Simulation summary

According to DFT-HSE06, CaAg4Br8 (R-3m) has a theoretical band gap in one spin channel of 4.19 eV. According to DFT-HSE06, Co3FeN4 (I-42m) has a theoretical band gap in one spin channel of 0.79 eV. At the DFT-HSE06 level, polydymite (trinickel tetrasulfide) shows a theoretical band gap in one spin channel of 1.64 eV. According to DFT-HSE06, Eu3US6 (R-3, No. 148) has a theoretical band gap in one spin channel of 3.49 eV. At the DFT-HSE06 level, Rb2LiCaF6 (P4/mmm, No. 123) shows a theoretical band gap in one spin channel of 9.33 eV. According to DFT-HSE06, ZrCoNiGa (F-43m, No. 216) has a theoretical band gap in one spin channel of 1.28 eV. At the DFT-HSE06 level, Mn3CrSe6 (R-3) shows a theoretical band gap in one spin channel of 2.17 eV. According to DFT-HSE06, Cu3FeSe4 (P-43m, No. 215) has a theoretical band gap in one spin channel of 1.76 eV. According to DFT-HSE06, RbV5Se8 (C2/m, No. 12) has a theoretical band gap in one spin channel of 1.59 eV. According to DFT-HSE06, Y(CO3)2 (I-42d, No. 122) has a theoretical band gap in one spin channel of 7.66 eV. According to DFT-HSE06, AgRh5S8 (F-43m) has a theoretical band gap in one spin channel of 1.01 eV. According to DFT-HSE06, NiO2F (P-1, No. 2) has a theoretical band gap in one spin channel of 3.58 eV. At the DFT-HSE06 level, Y6PaO12 (R-3, No. 148) shows a theoretical band gap in one spin channel of 5.46 eV. According to DFT-HSE06, Cu6CmO8Cl (Fm-3m) has a theoretical band gap in one spin channel of 2.74 eV. According to DFT-HSE06, NaPu2Te3 (Immm, No. 71) has a theoretical band gap in one spin channel of 2.41 eV. At the DFT-HSE06 level, Sr6Ni2RuO12 (C2/m, No. 12) shows a theoretical band gap in one spin channel of 2.85 eV. At the DFT-HSE06 level, Rb2CaZn3F12 (R-3m, No. 166) shows a theoretical band gap in one spin channel of 7.62 eV. At the DFT-HSE06 level, Mn4CrS8 (R-3m, No. 166) shows a theoretical band gap in one spin channel of 1.89 eV.